Computed values

AlFe5 [C2/m, No. 12]; r2SCAN with spin–orbit coupling; μ₀H_K: 0.19 T; magnetic hardness parameter κ: 0.21; theoretical maximum energy product: 270 kJ/m³; spin contribution to the magnetization: 2.02 T